DFT results

## Cs3InI4 (space group Cmmm)
r2SCAN+rVV10 results
avg. Bader vol. (Cs): 41.7 Å³
avg. Bader vol. (In): 36.2 Å³
avg. Bader vol. (I): 60.9 Å³

## monoclinic PtAu$_{2}$Sn$_{2}$Ge$_{2}$ (platinum gold tin germanide) (space group No. 12)
r2SCAN results
avg. Bader vol. (Pt): 22.2 Å³
avg. Bader vol. (Au): 23.3 Å³
avg. Bader vol. (Sn): 20.1 Å³
avg. Bader vol. (Ge): 17.9 Å³

## SrPb2S3 (space group Immm)
r2SCAN+rVV10 results
avg. Bader vol. (Sr): 18.7 Å³
avg. Bader vol. (Pb): 24.7 Å³
avg. Bader vol. (S): 30.6 Å³

## CaIrPdSn2 (space group P4/nmm)
r2SCAN results
avg. Bader vol. (Ca): 14.9 Å³
avg. Bader vol. (Ir): 28.8 Å³
avg. Bader vol. (Pd): 23.3 Å³
avg. Bader vol. (Sn): 21.7 Å³

## rhombohedral CuCo$_{3}$Pd$_{2}$Se$_{8}$ (copper cobalt palladium selenide) (space group No. 160)
r2SCAN results
avg. Bader vol. (Cu): 15.2 Å³
avg. Bader vol. (Co): 10.3 Å³
avg. Bader vol. (Pd): 18.6 Å³
avg. Bader vol. (Se): 22.1 Å³

## orthorhombic intermetallic LaZn$_{4}$Ga$_{2}$ (space group No. 65)
r2SCAN results
avg. Bader vol. (La): 22.8 Å³
avg. Bader vol. (Zn): 16.1 Å³
avg. Bader vol. (Ga): 19.3 Å³

## orthorhombic CuNiPt$_{2}$O$_{6}$ (copper nickel platinum oxide) (space group No. 65)
r2SCAN+U results
avg. Bader vol. (Cu): 9.4 Å³
avg. Bader vol. (Ni): 10.8 Å³
avg. Bader vol. (Pt): 12.7 Å³
avg. Bader vol. (O): 10.0 Å³

## UCr2Tl2Se6 (space group C2/m)
r2SCAN+rVV10 results
avg. Bader vol. (Tl): 31.0 Å³
avg. Bader vol. (Cr): 11.0 Å³
avg. Bader vol. (U): 20.2 Å³
avg. Bader vol. (Se): 30.4 Å³